Computed values

Within r2SCAN+rVV10, 1T'-tantalum ditelluride is found to have a fraction of incident solar radiation absorbed by a flat surface of 56 %, a Q_LSP (−ε′/ε″) at 633 nm of 0.00 and a reflectance at 633 nm of 42 %. Within r²SCAN, PbNiY (Pnma, #62) is found to have a photon-energy span of the hyperbolic band of 0.00 eV, a CIELAB chroma of 2, a L* colour parameter of 72, a CIELAB red–green component of 1, a CIELAB yellow-blue coordinate b* of 1 and a minimum plasma energy over polarizations of 3.19 eV.